Calculated properties

With r²SCAN+rVV10 shifted to the HSE06 gap, we obtain for NaNdSe2 (R-3m) a no(589 nm) of 2.62 and a refractive index for 589 nm light polarised parallel to the c-axis of 2.44.

With r²SCAN, we obtain for Th2RuB10 (Pbam) an unscreened free-electron (Drude) plasma energy of 3.23 eV, a smallest eigenvalue of the unscreened plasma frequency tensor of 2.79 eV, a lowest-energy plasmon of 18.07 eV, a percentage of solar radiation absorbed by an opaque slab of 54 %, a VLT (10 nm film) of 40 % and an energy width ΔE of the hyperbolic window of 0.00 eV.